| Compound | Space group | Theory | Result |
|---|---|---|---|
| Pd2YSi2 | I4/mmm | r²SCAN | one-dimensional rms displacement of Y atoms at 298 K 0.077 Å; one-dimensional rms displacement of Pd atoms at 298 K 0.079 Å; one-dimensional rms displacement of Si atoms at 298 K 0.076 Å |
| Zn3HgS4 | P-43m | r²SCAN | one-dimensional rms displacement of Hg atoms at 298 K 0.137 Å; one-dimensional rms displacement of Zn atoms at 298 K 0.111 Å; one-dimensional rms displacement of S atoms at 298 K 0.099 Å |
| Sm3RbF10 | Fm-3m | r²SCAN | one-dimensional rms displacement of Rb atoms at 298 K 0.134 Å; one-dimensional rms displacement of Sm atoms at 298 K 0.072 Å; one-dimensional rms displacement of F atoms at 298 K 0.111 Å |
| sodium trifluorozincate (NaZnF3) | Pnma | r²SCAN | one-dimensional rms displacement of Na atoms at 298 K 0.128 Å; one-dimensional rms displacement of Zn atoms at 298 K 0.085 Å; one-dimensional rms displacement of F atoms at 298 K 0.115 Å |
| Ni3K2S4 | Fddd | r²SCAN | one-dimensional rms displacement of K atoms at 298 K 0.157 Å; one-dimensional rms displacement of Ni atoms at 298 K 0.113 Å; one-dimensional rms displacement of S atoms at 298 K 0.121 Å |
| gold(III) oxide chloride (AuOCl) | R-3 | r²SCAN | one-dimensional rms displacement of Au atoms at 298 K 0.090 Å; one-dimensional rms displacement of O atoms at 298 K 0.100 Å; one-dimensional rms displacement of Cl atoms at 298 K 0.147 Å |
| NpPO4F | P21/c | r²SCAN | one-dimensional rms displacement of Np atoms at 298 K 0.065 Å; one-dimensional rms displacement of P atoms at 298 K 0.070 Å; one-dimensional rms displacement of O atoms at 298 K 0.102 Å; one-dimensional rms displacement of F atoms at 298 K 0.129 Å |
| MgHg3Te4 | I-42m | r²SCAN+rVV10 | one-dimensional rms displacement of Mg atoms at 298 K 0.156 Å; one-dimensional rms displacement of Hg atoms at 298 K 0.206 Å; one-dimensional rms displacement of Te atoms at 298 K 0.152 Å |
| Sc4GeTe4 | C2/m | r²SCAN+rVV10 | one-dimensional rms displacement of Sc atoms at 298 K 0.091 Å; one-dimensional rms displacement of Ge atoms at 298 K 0.080 Å; one-dimensional rms displacement of Te atoms at 298 K 0.089 Å |
| Fe2TaTe3 | P21/m | r²SCAN+rVV10 | one-dimensional rms displacement of Fe atoms at 298 K 0.095 Å; one-dimensional rms displacement of Ta atoms at 298 K 0.092 Å; one-dimensional rms displacement of Te atoms at 298 K 0.096 Å |
| Ni3TeO6 | R3 | r²SCAN+U | one-dimensional rms displacement of Ni atoms at 298 K 0.064 Å; one-dimensional rms displacement of Te atoms at 298 K 0.051 Å; one-dimensional rms displacement of O atoms at 298 K 0.069 Å |
| Zr11Os4 | Fm-3m | r²SCAN | one-dimensional rms displacement of Zr atoms at 298 K 0.086 Å; one-dimensional rms displacement of Os atoms at 298 K 0.073 Å |
| ZnCa | Cmcm | r²SCAN | one-dimensional rms displacement of Ca atoms at 298 K 0.124 Å; one-dimensional rms displacement of Zn atoms at 298 K 0.128 Å |
| NbCuO3F | P-1 | r²SCAN | one-dimensional rms displacement of Cu atoms at 298 K 0.091 Å; one-dimensional rms displacement of Nb atoms at 298 K 0.067 Å; one-dimensional rms displacement of O atoms at 298 K 0.095 Å; one-dimensional rms displacement of F atoms at 298 K 0.103 Å |
| TaMnRuSn | F-43m | r²SCAN | one-dimensional rms displacement of Ta atoms at 298 K 0.053 Å; one-dimensional rms displacement of Mn atoms at 298 K 0.057 Å; one-dimensional rms displacement of Ru atoms at 298 K 0.053 Å; one-dimensional rms displacement of Sn atoms at 298 K 0.055 Å |
| Ti3O5 | C2/m | r²SCAN+U | one-dimensional rms displacement of Ti atoms at 298 K 0.064 Å; one-dimensional rms displacement of O atoms at 298 K 0.075 Å |